[derived from AMSET without the carriers' screening of phonons (r²SCAN's bands fitted to HSE06's, with spin-orbit coupling), and from the phonons' Boltzmann equation (r²SCAN+rVV10)] K3AsSe3 (P213): peak figure of merit with holes at 600 K for the lattice scaled from 300 K = 0.085